Simulation summary

Compound, Space group, System, Theory, Result
MnV₂S₄, C2/m, -, r2SCAN, C46 -3.8 GPa
GdBi17Te17Se18S, Cm, (11-2) surface, r²SCAN+rVV10, E_surf 0.38 J/m²
ordered Mg₀.₅Cd₀.₅Te, I4̄2d, -, r²SCAN+rVV10, percentage lattice strain Δa/a at 1% volume dilatation 0.34; percent change in lattice parameter c per 1% change in volume 0.32
Fe₃CrSn₂(PO₄)₆, R3, -, r²SCAN+U, electric field gradient (EFG) V_zz at chromium nuclei 1.28 ×10²¹ V/m²; (V_xx − V_yy)/V_zz at the Cr site 0.00; magnitude of e²qQ/h at the Cr site 4.63 MHz; max. NQR freq. (Cr) 2.32 MHz
Cu2GaBS4, I-4, +3% uniaxial strain along [100], HSE06, lowest ω_opt(Γ) (< 0 if imaginary) 78.73 cm^-1
Sc₂GeSe₄, Fd3̄m, -, r²SCAN+rVV10, energy above the convex hull 88 meV per atom; E_coh 4.72 eV per atom; crystal density 4.46 g cm⁻³
K₂CdNiF₆, Fm3̄m, -, r²SCAN+U, energy above the convex hull 13 meV per atom; crystal density 4.10 g cm⁻³
AlAs/In₀.₅Al₀.₅As₀.₆₈₇₅P₀.₃₁₂₅ on a (001) GaAs substrate, -, -, HSE06 + spin-orbit coupling, conduction-band offset (second layer minus the first layer) 0.115 eV; valence-band offset (first layer minus the second layer) -0.275 eV; calculated energy gap of the first layer 1.971 eV; calculated energy gap of the second layer 1.812 eV
FeCo3, P4/mmm, -, r2SCAN, net magnetic moment μ 2.14 μB per atom
C8H8BrNS2, P21, -, PBEsol+D3(BJ), "calculated direct gap E_g,dir 1.734 eV"
Ta₄Co₃, P6/mmm, -, TPSS, density of electronic states g(E) within roughly 0.2 eV on either side of the Fermi level 0.924 states/eV per atom
WMoTe₃Se, P6̄m2, -, r²SCAN+rVV10, density of states at the Fermi energy including spin-orbit interaction 0.014 per eV per atom